When LaOs2Si2 (I4/mmm) is calculated with DFT (LDA), the mean atomic volume is 17.2 Å³/atom. We ran our DFT code (PBEsol) on Ru: the Ru(0001) surface with 1 C, 1 Ru and 3 H added, structure f44955 and found that its E − E_start is -0.33 eV. When SrGdPt2 (Pmmn) is calculated with DFT (r2SCAN), the crystal density is 10.73 g/cm3, the energy relative to competing phases is 10 meV/atom, the crystal binding energy relative to isolated atoms is 5.38 eV per atom and the density of states at the Fermi level is 0.45 per eV per atom. When Y2RhH2 (I4/mmm) is calculated with DFT-PBEsol, the calculated Eg is 0.00 eV. We ran VASP (RPBE) on the Pt3In/Re(0001) slab strained by +2% and held at 250 °C and found that its lowest second-layer exchange energy is 1.17 eV, its E_ads(CO) is -0.859 eV, its M–CO stretching frequency of atop CO is 427 cm^-1 and its stretching frequency ν(C–O) for top-site CO is 2047 cm^-1. We ran DFT (r2SCAN) on Zr4Te3 (C2/m) and found that its crystal density is 6.60 g/cm3, its energy relative to competing phases is 26 meV/atom, its crystal binding energy relative to isolated atoms is 5.13 eV per atom and its density of states at the Fermi level is 0.67 per eV per atom. When a Rh2CdPb3(110) slab (Fmm2) (10.0 Å film) is calculated with DFT-PBE, the workfunction is 4.03 eV. We ran DFT-PBEsol on a sheet of GeBiSbTe4 (R3m) (1 layer) (remark: doubtful: it includes the strain energy of another functional's geometry) and found that its cleavage energy Ecl is 0.16 J/m2. When CsCl-type IrAl is calculated with PET-OMAD-S (machine-learned potential), the VRH Poisson's ratio is 0.285, the polycrystalline longitudinal elastic wave velocity vl is 5.271 km s⁻¹, the polycrystalline transverse sound velocity is 2.888 km s⁻¹ and the elastic Debye temperature θD is 404.1 K. When NbZn2 (Fd-3m) is calculated with DFT-PBE, the VRH Poisson's ratio is 0.229, the polycrystalline longitudinal elastic wave velocity vl is 5.974 km s⁻¹, the polycrystalline transverse sound velocity is 3.543 km s⁻¹ and the elastic Debye temperature θD is 474.6 K. We ran r2SCAN+rVV10 on Th2Bi (I4/mmm) and found that its calculated Eg is 0.00 eV. We ran DFT (r2SCAN) on VWRh6B2 (Fm-3m) and found that its crystal density is 10.98 g/cm3, its energy relative to competing phases is 341 meV/atom, its crystal binding energy relative to isolated atoms is 5.85 eV per atom and its density of states at the Fermi level is 0.73 per eV per atom.